{"compound": "CrPSe2S2", "space_group": "C2/m", "method": "r²SCAN+rVV10", "band centre from the valence band top (filled shells, S 3p) [eV]": -3.87}
{"compound": "CdCeBr6", "space_group": "C2/m", "method": "r²SCAN+rVV10", "band centre from the valence band top (filled shells, Br 4p) [eV]": -1.28}
{"compound": "CdCu2SiTe2S2", "space_group": "C2", "method": "r2SCAN", "band centre from the valence band top (filled shells, Te 5s) [eV]": -11.62, "electrons per atom (filled shells, Te 5p)": 4.6, "band centre from the valence band top (filled shells, Te 5p) [eV]": -3.09, "electrons per atom (filled shells, S 3p)": 4.8, "band centre from the valence band top (filled shells, S 3p) [eV]": -4.38}
{"compound": "Pb3Te2At2", "space_group": "C2/m", "method": "r²SCAN+rVV10", "band centre from the valence band top (filled shells, Te 5p) [eV]": -1.82, "electrons per atom (filled shells, At 6p)": 5.2, "band centre from the valence band top (filled shells, At 6p) [eV]": -2.15}
{"compound": "KSbS2", "space_group": "P2/c", "method": "r²SCAN+rVV10", "band centre from the valence band top (filled shells, S 3p) [eV]": -1.94}
{"compound": "RbGa3Br8", "space_group": "C2/m", "method": "r²SCAN+rVV10", "band centre from the valence band top (filled shells, Br 4p) [eV]": -1.79}
{"compound": "Cr2GeVS6", "space_group": "R3", "method": "r2SCAN", "band centre from the valence band top (filled shells, V 3d) [eV]": -1.45, "electrons per atom (filled shells, S 3p)": 4.6, "band centre from the valence band top (filled shells, S 3p) [eV]": -3.62}
{"compound": "PuAgNa2Br6", "space_group": "P2_1/c", "method": "r²SCAN+U", "band centre from the valence band top (filled shells, Br 4p) [eV]": -2.34}
{"compound": "Ba3GaAs3", "space_group": "Cmce", "method": "r²SCAN+rVV10", "band centre from the valence band top (filled shells, As 4s) [eV]": -9.54, "electrons per atom (filled shells, As 4p)": 4.5, "band centre from the valence band top (filled shells, As 4p) [eV]": -1.33}
{"compound": "vacancy-ordered double perovskite cesium hexabromotellurate", "method": "r²SCAN+rVV10", "band centre from the valence band top (filled shells, Br 4p) [eV]": -1.65}